With DFT (r2SCAN), we obtain for LiIn2AsO6 [R3] an energy above the convex hull of 58 meV/atom, a cohesion energy of 4.38 eV per atom and a mass density of 6.11 g/cm^3.
Calculations on Na2Cu(CO3)(PO4) [P2_1/m] with DFT (r2SCAN) yield an energy above the convex hull of 7 meV/atom, a cohesion energy of 4.88 eV per atom and a mass density of 3.04 g/cm^3.
Calculations on Ba5Cr3O12F [P6_3] with r2SCAN+U yield an energy above the convex hull of 0.0 meV/atom and a mass density of 4.75 g/cm^3.
Calculations on HgBeS2 [Pna2_1] with DFT (r2SCAN) yield an energy above the convex hull of 44 meV/atom, a cohesion energy of 3.23 eV per atom, a mass density of 5.90 g/cm^3 and an E_form (SOC) of -0.695 eV per atom.
With DFT (r2SCAN), we obtain for Sc2SiO5 [I4_1/amd] an energy above the convex hull of 65 meV/atom, a cohesion energy of 6.87 eV per atom and a mass density of 3.32 g/cm^3. As measured, Sc2SiO5 (monoclinic C2/c) has a density of 3.52 g/cm³ (single crystal).
With r2SCAN+rVV10, we obtain for FrICl2 [R-3m] an energy above the convex hull of 0.0 meV/atom, a mass density of 4.92 g/cm^3 and an E_form (SOC) of -1.362 eV per atom.
Calculations on KBe2P3O10 [C2/c] with DFT (r2SCAN) yield an energy above the convex hull of 0.0 meV/atom, a cohesion energy of 5.56 eV per atom and a mass density of 2.52 g/cm^3.
Calculations on La2Mn2Se5 [Ima2] with r2SCAN+rVV10 yield an energy above the convex hull of 102 meV/atom, a cohesion energy of 4.83 eV per atom and a mass density of 5.46 g/cm^3.
Calculations on C10H8BiCl3N2 [P-1] with r2SCAN+rVV10 yield an energy above the convex hull of 218 meV/atom, a cohesion energy of 4.86 eV per atom, a mass density of 2.51 g/cm^3 and an E_form (SOC) of -0.186 eV per atom.
Calculations on C32H30Mn2N2O10 [P-1] with r2SCAN+rVV10 yield an energy above the convex hull of 156 meV/atom, a cohesion energy of 5.12 eV per atom and a mass density of 1.67 g/cm^3.
Calculations on Li5NpSe5 [C2/m] with DFT (r2SCAN) yield an energy above the convex hull of 92 meV/atom, a cohesion energy of 3.61 eV per atom, a mass density of 4.38 g/cm^3 and an E_form (SOC) of -1.350 eV per atom.
Calculations on MgV3O6 [P1] with r2SCAN+U yield an energy above the convex hull of 95 meV/atom and a mass density of 4.05 g/cm^3.
Calculations on Sr3Al2N4 [C2/c] with DFT (r2SCAN) yield an energy above the convex hull of 49 meV/atom, a cohesion energy of 4.69 eV per atom and a mass density of 4.52 g/cm^3. In experiments on Sr3Al2N4 (orthorhombic), the density is 4.38 g/cm³ (single crystal, calculated from lattice parameters).
Calculations on Na3Li3CdI8 [R-3m] with r2SCAN+rVV10 yield an energy above the convex hull of 8 meV/atom, a cohesion energy of 2.68 eV per atom, a mass density of 4.32 g/cm^3 and an E_form (SOC) of -1.254 eV per atom.
Calculations on C12H8N2O7S [Cc] with r2SCAN+rVV10 yield an energy above the convex hull of 466 meV/atom, a cohesion energy of 5.00 eV per atom and a mass density of 1.72 g/cm^3.
With r2SCAN+rVV10, we obtain for Fr2RbBr3 [P-3m1] an energy above the convex hull of 42 meV/atom, a mass density of 4.59 g/cm^3 and an E_form (SOC) of -1.947 eV per atom.
Calculations on La2WN4 [Fddd] with DFT (r2SCAN) yield an energy above the convex hull of 0.0 meV/atom, a cohesion energy of 6.41 eV per atom, a mass density of 7.20 g/cm^3 and an E_form (SOC) of -1.402 eV per atom.
With DFT (r2SCAN), we obtain for BiIrS [P213] an energy above the convex hull of 0.0 meV/atom, a cohesion energy of 4.46 eV per atom, a mass density of 12.16 g/cm^3 and an E_form (SOC) of -0.298 eV per atom. Measurements on it find a density of 12.41 g/cm³ (pyrite type, 298 K, ordered, X-ray density).
With DFT (r2SCAN), we obtain for Na2Hg2PoO6 [C2/m] an energy above the convex hull of 22 meV/atom, a cohesion energy of 2.98 eV per atom, a mass density of 7.03 g/cm^3 and an E_form (SOC) of -0.896 eV per atom.
With r2SCAN+rVV10, we obtain for CsNbOCl4 [C2] an energy above the convex hull of 15 meV/atom, a cohesion energy of 4.37 eV per atom and a mass density of 3.52 g/cm^3.
With DFT (r2SCAN), we obtain for delafossite AgScO2 an energy above the convex hull of 0.0 meV/atom, a cohesion energy of 5.64 eV per atom and a mass density of 5.57 g/cm^3.
Calculations on K4Ru2OBr10 [I4/mmm] with r2SCAN+rVV10 yield an energy above the convex hull of 2 meV/atom, a cohesion energy of 3.28 eV per atom and a mass density of 4.00 g/cm^3.
Calculations on Cs2RbPdF6 [I4/mmm] with DFT (r2SCAN) yield an energy above the convex hull of 3 meV/atom, a cohesion energy of 3.62 eV per atom and a mass density of 4.67 g/cm^3. As measured, Cs2RbPdF6 (I4/mmm) has a density of 4.8 g/cm³ (tetragonal, 298 K, X-ray).
Calculations on V2O3 [C2/c] with r2SCAN+U yield an energy above the convex hull of 0.0 meV/atom and a mass density of 4.91 g/cm^3. In experiments on V2O3 (R-3c), the density is 4.87 g/cm³ (293 K).
Calculations on K3PoF [Pm-3m] with r2SCAN+rVV10 yield an energy above the convex hull of 0.0 meV/atom, a cohesion energy of 3.11 eV per atom, a mass density of 3.89 g/cm^3 and an E_form (SOC) of -1.841 eV per atom.
Calculations on Na2CaCuBr5 [Cmc21] with r2SCAN+rVV10 yield an energy above the convex hull of 39 meV/atom, a cohesion energy of 3.39 eV per atom and a mass density of 3.81 g/cm^3.
Calculations on Ca5Cr3O12Cl [P6_3] with r2SCAN+U yield an energy above the convex hull of 3 meV/atom and a mass density of 3.22 g/cm^3.
Calculations on Ac6NpO12 [R-3] with DFT (r2SCAN) yield an energy above the convex hull of 0.0 meV/atom, a cohesion energy of 6.75 eV per atom, a mass density of 8.58 g/cm^3 and an E_form (SOC) of -3.628 eV per atom.
With DFT (r2SCAN), we obtain for ordered Hg0.25Cd0.75F2 [Pm-3m] an energy above the convex hull of 2 meV/atom, a cohesion energy of 3.16 eV per atom, a mass density of 7.16 g/cm^3 and an E_form (SOC) of -2.264 eV per atom.
With DFT (r2SCAN), we obtain for LuNbO4 [P2/c] an energy above the convex hull of 0.0 meV/atom, a cohesion energy of 7.11 eV per atom and a mass density of 7.80 g/cm^3.
Calculations on Be2GeO4 [R-3] with DFT (r2SCAN) yield an energy above the convex hull of 0.0 meV/atom, a cohesion energy of 5.76 eV per atom and a mass density of 3.89 g/cm^3. In the lab, it shows a density of 3.868 g/cm³ (R-3).
With r2SCAN+rVV10, we obtain for Ag2Pb5Cl12 [C2/m] an energy above the convex hull of 60 meV/atom, a cohesion energy of 3.22 eV per atom, a mass density of 5.25 g/cm^3 and an E_form (SOC) of -1.153 eV per atom.